First-principles data

formula, symmetry, functional, result
Sn2AsTeSe3, No. 5, SevenNet-0 (machine-learned potential), cell volume 834.2 Å³; number of atoms in the cell 28
Cs2Pt3Se4, No. 69, DFT (PBE), volume of the unit cell 1134 Å³; number of formula units Z 4
SrSc2HfO6, No. 148, TM, "unit cell volume (hexagonal axes, Z = 3) 453.8 Å³; volume per atom 15.13 Å³"
NaMnSe2, I-4m2, PET-OMat-S (machine-learned potential), unit cell volume 189.6 Å³; number of atoms in the cell 8
InMo3O6, No. 189, r2SCAN meta-GGA, unit cell volume 148.8 Å³; number of atoms in the cell 10
Pd3CuGa2, P4/mmm, DFT (PBEsol), cell volume 82.86 Å³; number of formula units Z 1
W3B2, No. 12, r2SCAN meta-GGA, cell volume V 117.3 Å³; number of formula units Z 2
Pb7PtAl16Se16S16, No. 5, HSEsol, volume of the unit cell (Z = 2) 2679 Å³